{"compound": "P4/nmm SrHCl(001) on Pm-3m SrTiO3(100)", "method": "r2SCAN+rVV10 with HSE06 band edges", "valence offset (film less substrate) [eV]": -0.564, "conduction offset (film less substrate) [eV]": 1.14}
{"compound": "ScF3(110)/Nb2O5(001) interface", "method": "r2SCAN+rVV10 with HSE06 band edges", "valence offset (film less substrate) [eV]": -2.12, "conduction offset (film less substrate) [eV]": 2.56}
{"compound": "MgRh2O4(110)/tetragonal HfO2(100) interface", "method": "r2SCAN+rVV10 with HSE06 band edges", "valence offset (film less substrate) [eV]": 1.80, "conduction offset (film less substrate) [eV]": -1.38}
{"compound": "Ga4GeO8(20-1)/PbI2(0001) [4H polytype] interface", "method": "r2SCAN+rVV10 with HSE06 band edges", "valence offset (film less substrate) [eV]": -3.24}
{"compound": "ZrSiO4(110)/TeO2(101) interface", "method": "r2SCAN+rVV10 with HSE06 band edges", "valence offset (film less substrate) [eV]": -1.35, "conduction offset (film less substrate) [eV]": 1.01}
{"compound": "NaF(100)/Sr2TiO4(001) interface", "method": "r2SCAN+rVV10 with HSE06 band edges", "valence offset (film less substrate) [eV]": -3.64, "conduction offset (film less substrate) [eV]": 1.66}
{"compound": "P-3m1 La2O3(0001) on R-3m CuAlO2(01-12)", "method": "r2SCAN+rVV10 with HSE06 band edges", "valence offset (film less substrate) [eV]": -1.07, "conduction offset (film less substrate) [eV]": 0.704}
{"compound": "ZrOS(100)/Sr3Ti2O7(001) interface", "method": "r2SCAN+rVV10 with HSE06 band edges", "valence offset (film less substrate) [eV]": 1.76, "conduction offset (film less substrate) [eV]": 1.79}
{"compound": "NaI(100)/Ca4Bi2O(001) interface", "method": "r2SCAN+rVV10 with HSE06 band edges", "valence offset (film less substrate) [eV]": -2.92, "conduction offset (film less substrate) [eV]": 0.628}
{"compound": "I-42m Cu2ZnSiTe4(001) on F-43m CdSe(100)", "method": "r2SCAN+rVV10 with HSE06 band edges", "valence offset (film less substrate) [eV]": 0.530, "conduction offset (film less substrate) [eV]": 0.0178}
{"compound": "BaS(100)/TlInS2(0001) interface", "method": "r2SCAN+rVV10 with HSE06 band edges", "valence offset (film less substrate) [eV]": -1.12, "conduction offset (film less substrate) [eV]": 1.16}
{"compound": "Cu2O(111)/MoSe2(0001) interface", "method": "r2SCAN+rVV10 with HSE06 band edges", "valence offset (film less substrate) [eV]": 0.10, "conduction offset (film less substrate) [eV]": 0.65}